Computed values

[DFT-PBE] LiLaSbAs (P4/nmm): unit cell volume (8 atoms) = 193.1 Å³
[EAM (force field)] FeCo3 (Pmmm): unit cell volume (Z = 1) = 44.92 Å³
[DFT-r2SCAN] FeScO3 (Cm): unit cell volume = 341.1 Å³, number of atoms in the cell = 30
[DFT-r2SCAN] In2Ga4P3As3 (P1): unit cell volume = 278.4 Å³, number of atoms in the cell = 12
[DFT-r2SCAN] EuMg2Sb2 (P-3m1): unit cell volume (Z = 1) = 146.6 Å³, volume per atom = 29.33 Å³
[PET-OMAD-S (machine-learned potential)] Ti6PdSn (P3): unit cell volume = 393.8 Å³, number of formula units Z = 3
[r²SCAN+rVV10] Cd3Te2Se (Cc): unit cell volume = 778.3 Å³, number of formula units Z = 4, volume per atom = 32.43 Å³
[r²SCAN+U] orthorhombic neodymium ferrite: unit cell volume = 238.8 Å³, number of formula units Z = 4
[DFT-PBE] Li2TaNbO6 (R3): unit cell volume (hexagonal axes) = 325.5 Å³, number of formula units Z = 3
[r²SCAN+D3] sodium octaborate (P21/c): unit cell volume (Z = 4) = 938.4 Å³
[DFT-r2SCAN] CaPt5Sb (R-3): unit cell volume (hexagonal axes, Z = 6) = 769.4 Å³
[DFT-r2SCAN] Ga2SeTe2 (Cm): unit cell volume = 302.6 Å³, number of formula units Z = 2
[PET-MAD-S 1.6 (machine-learned potential)] ZrNbCSi (P-3m1): unit cell volume (8 atoms) = 120.0 Å³
[sX-LDA] 2H-stannic sulfide: unit cell volume = 67.17 Å³, number of atoms in the cell = 3
[r²SCANh] L12 ThRh3: unit cell volume = 68.52 Å³, number of atoms in the cell = 4, volume per atom = 17.13 Å³
[vdW-DF-C09] K2TaNbO6 (P4mm): unit cell volume (10 atoms) = 127.2 Å³
[DFT-r2SCAN] Y2BeO4 (Pnma): unit cell volume = 355.9 Å³, number of formula units Z = 4
[DFT-r2SCAN] Ag3Bi3SnS8 (R-3m): unit cell volume (hexagonal axes, 45 atoms) = 1048 Å³, volume per atom = 23.29 Å³
[DFT-r2SCAN] Na14Al4O13 (P21/c): unit cell volume (62 atoms) = 825.8 Å³, volume per atom = 13.32 Å³
[Stillinger-Weber (force field)] Cd4ZnSeTe4 (Cm): unit cell volume (20 atoms) = 629.3 Å³
[DFT-r2SCAN] CsTl2F3 (P31): unit cell volume (Z = 3) = 442.1 Å³
[DFT-r2SCAN] ZnBeSe2 (Pna21): unit cell volume = 316.5 Å³, number of formula units Z = 4
[DFT-PBE] Fe2Ni (P-3m1): unit cell volume (Z = 1) = 34.54 Å³
[SevenNet-l3i5 (machine-learned potential)] Mn2CoFe (P4/mmm) (remark: doubtful: it relaxed to a cell whose proportions differ from the given one's by over 8%): unit cell volume = 42.03 Å³, number of atoms in the cell = 4
[DFT-HSE06] SnNb2O6 (C2/c): unit cell volume (Z = 4) = 467.1 Å³
[DFT-r2SCAN] Gd2BiO2 (I4/mmm): unit cell volume (Z = 2) = 208.4 Å³
[DFT-r2SCAN] KGaOTe (Pmm2): unit cell volume (Z = 1) = 102.8 Å³
[DFT-PBEsol] Sn3GeSi2N8 (Pm): unit cell volume = 188.1 Å³, number of atoms in the cell = 14
[PET-OMAD-S+D3(BJ) (machine-learned potential)] cubic strontium titanium trioxide: unit cell volume = 57.65 Å³, number of atoms in the cell = 5
[r²SCAN+D4] LiGaSeS (I212121): unit cell volume = 340.0 Å³, number of formula units Z = 4, volume per atom = 21.25 Å³
[DFT-r2SCAN] Cu4Ni3MoO8 (R-3m): unit cell volume (hexagonal axes, Z = 3) = 534.2 Å³
[r²SCAN+rVV10] Cs2AgBiI6 (I4/m): unit cell volume (Z = 2) = 856.8 Å³, volume per atom = 42.84 Å³